Mo2Ir5Pt (space group Amm2); DFT (r2SCAN); hull distance 46 meV per atom; atomisation energy per atom 6.88 eV per atom; N(E_F) 0.69 per eV per atom; bare Sommerfeld coefficient 12.96 mJ/(mol K²); D_calc 19.28 g/cm³; ΔE_f with SOC -0.301 eV per atom
Al₂Zn₃Ca (space group P6/mmm, No. 191); DFT (r2SCAN); hull distance 92 meV per atom; atomisation energy per atom 2.49 eV per atom; N(E_F) 0.29 per eV per atom; bare Sommerfeld coefficient 4.08 mJ/(mol K²); D_calc 4.51 g/cm³
Ni₂TaTe₂ (space group Pnma, No. 62); r2SCAN+rVV10; hull distance 3 meV per atom; atomisation energy per atom 5.02 eV per atom; N(E_F) 0.46 per eV per atom; bare Sommerfeld coefficient 5.50 mJ/(mol K²); D_calc 9.30 g/cm³; ΔE_f with SOC -0.383 eV per atom
Ca6RhCu2 (space group P21/c); DFT (r2SCAN); hull distance 81 meV per atom; atomisation energy per atom 2.97 eV per atom; N(E_F) 0.57 per eV per atom; bare Sommerfeld coefficient 12.15 mJ/(mol K²); D_calc 2.93 g/cm³